According to PBEsol+DMFT, CaGa2MgNi (P4/mmm, No. 123) has an electronic heat capacity coefficient γ of 6.000 mJ/(mol K²).
According to PBEsol+DMFT, B2Mo2W (P4/mbm, No. 127) has an electronic heat capacity coefficient γ of 5.640 mJ/(mol K²).
According to r²SCAN, Ga2MnNi (P4/mmm, No. 123) has an energy above hull of 96 meV/atom, a cohesive energy of 3.64 eV/atom, a states at Fermi level of 0.54 per eV per atom, an unenhanced Sommerfeld coefficient of 5.08 mJ/(mol K²) and a density of 8.13 g/cm³.
At the r²SCAN level, D022 Ni3Ta shows a vibrational entropy (50 K) of 6.4 J/(mol K), a vibrational entropy (100 K) of 32.0 J/(mol K), a vibrational entropy (200 K) of 82.4 J/(mol K), a vibrational entropy (298 K) of 118.0 J/(mol K), a vibrational entropy (600 K) of 185.2 J/(mol K) and a vibrational entropy (1000 K) of 235.6 J/(mol K).
At the r²SCAN level, Ir2SnSi2 (I4/mmm) shows an energy above hull of 124 meV/atom, a cohesive energy of 5.83 eV/atom, a states at Fermi level of 0.34 per eV per atom, an unenhanced Sommerfeld coefficient of 4.00 mJ/(mol K²), a density of 11.36 g/cm³ and a formation energy with spin-orbit coupling of -0.442 eV/atom.
According to r2SCAN+rVV10, ordered Mg0.5Hg0.5Te (P3m1, No. 156) has an isochoric heat capacity (50 K) of 24.8 J/(mol K), an isochoric heat capacity (100 K) of 37.6 J/(mol K), an isochoric heat capacity (200 K) of 45.8 J/(mol K), an isochoric heat capacity (298 K) of 48.0 J/(mol K), an isochoric heat capacity (600 K) of 49.4 J/(mol K) and an isochoric heat capacity (1000 K) of 49.8 J/(mol K).
According to r2SCAN+U, CaCu3MnO12Ru3 (R-3, No. 148) has an energy above hull of 11 meV/atom, a states at Fermi level of 0.28 per eV per atom, an unenhanced Sommerfeld coefficient of 13.2 mJ/(mol K²) and a density of 6.36 g/cm³.
According to PBEsol+DMFT, the (100) surface of LaFe2PN (Cmcm) (3.7 Å film) has an electronic heat capacity coefficient γ of 22.495 mJ/(mol K²).
At the r²SCAN level, Cu6Sn5 with 4 of 12 Cu atoms replaced by Co and 5 of 10 Sn atoms by Al (remark: it fails the test of stability) shows a volume change on forming from the elements of -3.21 %, a heat of formation of -0.0779 eV/atom and an energy above competing phases of 0.18 eV/atom.
According to r²SCAN, AuCu5 (P-62m, No. 189) has an energy above hull of 28 meV/atom, a cohesive energy of 3.82 eV/atom, a states at Fermi level of 0.32 per eV per atom, an unenhanced Sommerfeld coefficient of 4.44 mJ/(mol K²), a density of 11.34 g/cm³ and a formation energy with spin-orbit coupling of -0.008 eV/atom.
At the r²SCAN level, AsFe2 (P4/nmm, No. 129) shows an energy above hull of 42 meV/atom, a cohesive energy of 4.10 eV/atom, a states at Fermi level of 0.43 per eV per atom, an unenhanced Sommerfeld coefficient of 3.06 mJ/(mol K²) and a density of 7.39 g/cm³.
According to r²SCAN, A15 AuZr3 has a heat capacity at constant pressure at 300 K of 100.0 J/(mol K), a specific heat at 300 K of 0.213 J/(g K) and an electrons part of heat capacity of 2.4 J/(mol K).
At the PBEsol+DMFT level, Nd2CuO4 (I4/mmm) (at 3 GPa) shows an electronic heat capacity coefficient γ of 3.017 mJ/(mol K²).
At the r2SCAN, harmonic level, Cu2Ti3 (P4/nmm, No. 129) shows a ratio of the lowest phonon gap's upper edge to its lower (1 if there is no gap) by r2SCAN of 1, a zero-point energy by r2SCAN of 35.4 meV per atom and a vibrational entropy at 298 K by r2SCAN of 151.0 J/(mol K).
At the PBEsol with spin–orbit coupling level, beta-BW shows a superconducting gap of 0.91 meV, a gap spread of 46 %, a London penetration depth of 36 nm, a coherence length of 95 nm, a Sommerfeld coefficient with phonon enhancement of 3.3 mJ/(K² mol of formula units) and a states of both spins at Fermi level of 0.42 per eV per atom. In experiments on BW (I41/amd), the Sommerfeld coefficient is 2.12 mJ/(mol K²).
At the r2SCAN+rVV10, harmonic, at constant volume level, ordered Mg0.8Cd0.2Te (P3m1, No. 156) shows a harmonic heat capacity at 298 K by r2SCAN of 47.2 J/(mol K).
According to r²SCAN, amorphous Fe–Zr–C (74 at.% Fe, 17 at.% Zr and 9 at.% C) (remark: a learned potential made the glass) has a vibrational entropy at 300 K of 3.52 k_B per atom and a zero-point energy of 39.8 meV/atom.
At the r²SCAN level, BaLu2O4 (Cmcm, No. 63) shows a vibrational entropy (50 K) of 16.8 J/(mol K), a vibrational entropy (100 K) of 53.2 J/(mol K), a vibrational entropy (200 K) of 122.5 J/(mol K), a vibrational entropy (298 K) of 177.8 J/(mol K), a vibrational entropy (600 K) of 289.1 J/(mol K) and a vibrational entropy (1000 K) of 375.9 J/(mol K).
According to r²SCAN, Ag9Al2Sn (P4/mmm, No. 123) has an energy above hull of 58 meV/atom, a cohesive energy of 3.02 eV/atom, a states at Fermi level of 0.30 per eV per atom, an unenhanced Sommerfeld coefficient of 8.5 mJ/(mol K²), a density of 9.10 g/cm³ and a formation energy with spin-orbit coupling of 0.005 eV/atom.
According to r²SCAN, SrMnNb2N4 (Cmcm) has an energy above hull of 83 meV/atom, a cohesive energy of 5.69 eV/atom, a states at Fermi level of 0.09 per eV per atom, an unenhanced Sommerfeld coefficient of 1.76 mJ/(mol K²) and a density of 6.63 g/cm³.
According to r²SCAN, AsMn2 (Pm, No. 6) has an energy above hull of 40 meV/atom, a cohesive energy of 3.43 eV/atom, a states at Fermi level of 0.49 per eV per atom, an unenhanced Sommerfeld coefficient of 3.48 mJ/(mol K²) and a density of 6.68 g/cm³.
At the r2SCAN+U level, EuO8P2V (C2/m, No. 12) shows an energy above hull of 9 meV/atom, a states at Fermi level of 0.70 per eV per atom, an unenhanced Sommerfeld coefficient of 19.7 mJ/(mol K²) and a density of 4.43 g/cm³.
According to r²SCAN, CuHf6Te2 (P-62m, No. 189) has an energy above hull of 20 meV/atom, a cohesive energy of 5.60 eV/atom, a states at Fermi level of 0.38 per eV per atom, an unenhanced Sommerfeld coefficient of 8.10 mJ/(mol K²), a density of 12.42 g/cm³ and a formation energy with spin-orbit coupling of -0.415 eV/atom.
According to r²SCAN, HfMoTi (Amm2, No. 38) has an energy above hull of 51 meV/atom, a cohesive energy of 5.60 eV/atom, a states at Fermi level of 1.20 per eV per atom, an unenhanced Sommerfeld coefficient of 8.49 mJ/(mol K²), a density of 9.80 g/cm³ and a formation energy with spin-orbit coupling of -0.044 eV/atom.